Compound; Symmetry; Method; Density-of-states mass m_d* for holes [m_0]; Valence-band effective DOS at 300 K [cm^-3]; ΔE(VB1–VB2) [eV]
monoclinic C₁₄H₁₁CsO₄; C2/c; r²SCAN+rVV10; 5.8; 3.5e+20; 0.00